First-principles data

When HfNbAs (Pnma, no. 62) is calculated with r2SCAN meta-GGA, the energy above the hull (EAH) is 0.0 meV/atom, the atomization energy per atom is 6.11 eV/atom, the N(E_F) is 0.47 per eV per atom, the band value of the electronic specific heat coefficient is 3.36 mJ/(mol K²), the ρ_calc is 10.7 g/cm^3 and the DFT+SOC formation energy is -0.892 eV/atom.
When Sc4Ag3Ga2 (C2/m, no. 12) is calculated with r2SCAN meta-GGA, the energy above the hull (EAH) is 107 meV/atom, the atomization energy per atom is 3.75 eV/atom, the N(E_F) is 0.66 per eV per atom, the band value of the electronic specific heat coefficient is 14.13 mJ/(mol K²) and the ρ_calc is 6.18 g/cm^3.
We ran r2SCAN+U on CuNiF6 (R-3, no. 148) and found that its C_v(50 K) is 20.0 J/(mol K), its C_v(100 K) is 68.8 J/(mol K), its C_v(200 K) is 134.4 J/(mol K), its C_v(298 K) is 163.2 J/(mol K), its C_v(600 K) is 188.8 J/(mol K) and its C_v(1000 K) is 196.0 J/(mol K).
We ran r2SCAN meta-GGA on Pd2MnSi (Cmcm, no. 63) and found that its energy above the hull (EAH) is 19 meV/atom, its atomization energy per atom is 4.60 eV/atom, its N(E_F) is 0.27 per eV per atom, its band value of the electronic specific heat coefficient is 2.52 mJ/(mol K²) and its ρ_calc is 8.39 g/cm^3.
We ran PBEsol+DMFT on Mo3Fe (Pm-3n, no. 223) (at the lattice parameters of V3Fe) and found that its electronic specific heat coefficient is 17.920 mJ/(mol K²).
When CoCN2 (P6_3/mmc, no. 194) ((0001) in-plane biaxial strain of -3%) is calculated with PBEsol+DMFT, the electronic specific heat coefficient is 4.748 mJ/(mol K²).
When Ni2ZnIn2 (P-3m1, no. 164) is calculated with r2SCAN meta-GGA, the energy above the hull (EAH) is 20 meV/atom, the atomization energy per atom is 3.32 eV/atom, the N(E_F) is 0.38 per eV per atom, the band value of the electronic specific heat coefficient is 4.45 mJ/(mol K²) and the ρ_calc is 8.51 g/cm^3.
When K3Rh(C2O4)2Cl2·4H2O (C2/m) is calculated with r2SCAN meta-GGA, the C_v(50 K) is 126 J/(mol K), the C_v(100 K) is 249 J/(mol K), the C_v(200 K) is 387 J/(mol K), the C_v(298 K) is 465 J/(mol K), the C_v(600 K) is 579 J/(mol K) and the C_v(1000 K) is 642 J/(mol K).
When RhPtZn2 (Fm-3m, no. 225) is calculated with r2SCAN meta-GGA, the energy above the hull (EAH) is 0.0 meV/atom, the atomization energy per atom is 4.10 eV/atom, the N(E_F) is 0.30 per eV per atom, the band value of the electronic specific heat coefficient is 2.80 mJ/(mol K²), the ρ_calc is 13.06 g/cm^3 and the DFT+SOC formation energy is -0.563 eV/atom.
When WNi (P4/mmm, no. 123) is calculated with PBEsol+DMFT, the electronic specific heat coefficient is 4.562 mJ/(mol K²).
We ran r2SCAN meta-GGA on Hf6CuGa2 (P-62m) and found that its energy above the hull (EAH) is 34 meV/atom, its atomization energy per atom is 5.63 eV/atom, its N(E_F) is 0.71 per eV per atom, its band value of the electronic specific heat coefficient is 15.12 mJ/(mol K²), its ρ_calc is 12.13 g/cm^3 and its DFT+SOC formation energy is -0.330 eV/atom.
We ran r2SCAN meta-GGA on Hf3MnB7 (Cmcm) and found that its energy above the hull (EAH) is 83 meV/atom, its atomization energy per atom is 6.85 eV/atom, its N(E_F) is 0.20 per eV per atom, its band value of the electronic specific heat coefficient is 5.2 mJ/(mol K²), its ρ_calc is 10.34 g/cm^3 and its DFT+SOC formation energy is -0.878 eV/atom.
We ran a learned potential, harmonic, on a structure that the potential relaxed and DFT didn't on Hg5Te4Se (I-4) and found that its edge ratio ν_high/ν_low of the lowest-lying vibrational band gap predicted by an ML potential (1 for a gapless spectrum) is 1.23, its zero-point vibrational energy (ZPVE) from a machine-learning interatomic potential is 17.1 meV/atom and its MLIP vibrational entropy S_vib at 298 K is 528 J/(mol K).
We ran r2SCAN+rVV10, quasi-harmonic to first order, at constant pressure, with the electrons' part, if any on La2Au3Sb (Pmm2, no. 25) and found that its r2SCAN isobaric heat capacity at 300 K is 151.8 J/(mol K).
When ordered In0.25Al0.75As (P-43m, no. 215) is calculated with r2SCAN meta-GGA, the 300 K volume is 24.29 Å^3/atom, the density at 300 K is 4.23 g/cm^3, the B_static is 71 GPa, the 0 K bulk modulus is 70 GPa, the 300 K bulk modulus is 69 GPa and the heat capacity C_p at 300 K is 45.0 J/(mol K).
When Cu2Ti4SbP5 (Fmm2, no. 42) is calculated with PBEsol+DMFT, the electronic specific heat coefficient is 12.85 mJ/(mol K²).
We ran r2SCAN meta-GGA on VNi2 (Cmcm, no. 63) and found that its energy above the hull (EAH) is 50 meV/atom, its atomization energy per atom is 4.84 eV/atom, its N(E_F) is 0.82 per eV per atom, its band value of the electronic specific heat coefficient is 5.79 mJ/(mol K²) and its ρ_calc is 8.29 g/cm^3.
We ran PBEsol+DMFT on W5Ru3 (Pm, no. 6) and found that its electronic specific heat coefficient is 14.920 mJ/(mol K²).
We ran r2SCAN meta-GGA on Ca2Ni3ZnSi4 (P-4m2) and found that its energy above the hull (EAH) is 26 meV/atom, its atomization energy per atom is 4.39 eV/atom, its N(E_F) is 0.43 per eV per atom, its band value of the electronic specific heat coefficient is 10.1 mJ/(mol K²) and its ρ_calc is 4.67 g/cm^3.
When L12-ordered Ni3Co is calculated with PBEsol+DMFT, the electronic specific heat coefficient is 112.40 mJ/(mol K²).
We ran r2SCAN meta-GGA on Ca2La (Cmcm, no. 63) and found that its energy above the hull (EAH) is 16 meV/atom, its atomization energy per atom is 2.68 eV/atom, its N(E_F) is 0.78 per eV per atom, its band value of the electronic specific heat coefficient is 5.55 mJ/(mol K²) and its ρ_calc is 2.94 g/cm^3.
When Ba2Mn2FeCoP4 (C222) (at 9 GPa) is calculated with PBEsol+DMFT, the electronic specific heat coefficient is 20.63 mJ/(mol K²).
We ran PBEsol+DMFT on K2HfTiS4 (P2/m) and found that its electronic specific heat coefficient is 21.888 mJ/(mol K²).
When BeGaBO4 (R-3, no. 148) is calculated with r2SCAN, quasi-harmonic to first order, at constant pressure, with the electrons' part, if any, the r2SCAN isobaric heat capacity at 300 K is 101.5 J/(mol K).
When Y7ScO12 (C2/c, no. 15) is calculated with r2SCAN, harmonic, at constant volume, the r2SCAN harmonic phonon heat capacity at 298 K is 400 J/(mol K).
When La3Co2Sn7 (Cmmm) is calculated with PBEsol+DMFT at 600 K with a fixed double counting, the share of the density of states projected onto magnetic ions at the poorer gap edge in dynamical mean-field theory (0 if there is no gap or a wide band sets it) is 0.00 % and the electronic heat capacity coefficient by DMFT is 23.0 mJ/(mol K²).
We ran r2SCAN+rVV10 on AsTe (P-1, no. 2) and found that its energy above the hull (EAH) is 85 meV/atom, its atomization energy per atom is 2.70 eV/atom, its N(E_F) is 0.012 per eV per atom, its band value of the electronic specific heat coefficient is 0.06 mJ/(mol K²), its ρ_calc is 5.39 g/cm^3 and its DFT+SOC formation energy is 0.080 eV/atom.
We ran PBEsol+DMFT on the HfTiSi (001) surface (P4/nmm, no. 129) (thickness t = 14.5 Å) and found that its electronic specific heat coefficient is 6.498 mJ/(mol K²).
Experimentally, MnB (Pnma) has a Sommerfeld coefficient of 5.48 mJ/(mol K²). We ran PBEsol+DMFT on FeB-type MnB (Pnma) and found that its electronic specific heat coefficient is 19.568 mJ/(mol K²).
In experiments on LiNi0.8Co0.2O2 (alloy, α-NaFeO2 type, R-3m), the density is 4.8 g/cm³ (dense PLD film grown above 400 °C). When Li5Ni4CoO10 (C2/m, no. 12) is calculated with r2SCAN+U, the energy above the hull (EAH) is 24 meV/atom, the N(E_F) is 0.28 per eV per atom, the band value of the electronic specific heat coefficient is 13.4 mJ/(mol K²) and the ρ_calc is 4.89 g/cm^3.
When non-crystalline Ge–Te–Se (5 at.% Ge, 10 at.% Te and 85 at.% Se) is calculated with r2SCAN+rVV10 (remark: a learned potential made the glass), the vibrational entropy at 300 K is 5.41 k_B per atom and the ZPE is 23.8 meV/atom.
We ran PBEsol+DMFT on TiNi2Pd (P4/mmm, no. 123) and found that its electronic specific heat coefficient is 3.648 mJ/(mol K²).